Computed values

Q: What does r2SCAN+rVV10 give for a film of tetragonal ZrO2(101) on fcc Rh(111) (remark: this method missed its lab check)?
A: The out-of-plane electronic dielectric constant of the film is 5.12.

Q: What does r2SCAN+rVV10 give for a film of tetragonal Zr3GeO8(101) on fcc Al(111), which rearranged (remark: this method missed its lab check)?
A: The out-of-plane electronic dielectric constant of the film is 4.86.